{"formula": "Pr5Sn2Te2", "sg": "I4/mmm", "xc": "DFT (r2SCAN)", "remark": "4f levels left out", "computed band-gap energy [eV]": 0.00}
{"formula": "orthorhombic Sr3Ca13", "sg": "Amm2, #38", "xc": "DFT (r2SCAN)", "E_above_hull [meV atom⁻¹]": 0.0, "cohesive energy (E_coh) [eV/atom]": 2.04, "density ρ [g/cm^3]": 1.79}